Within DFT-r2SCAN, Yb₅Si₃C in P6₃/mcm, hexagonal is found to have a volume per atom of 21.4 Å3/atom.
Within DFT-r2SCAN, Ga₆Ag in P4/mmm, tetragonal is found to have a stiffness coefficient c11 of 104 GPa, a stiffness coefficient c12 of 42.8 GPa, a stiffness coefficient c13 of 47.9 GPa, a stiffness coefficient c33 of 97.8 GPa, a stiffness coefficient c44 of 8.5 GPa and a stiffness coefficient c66 of 12.6 GPa.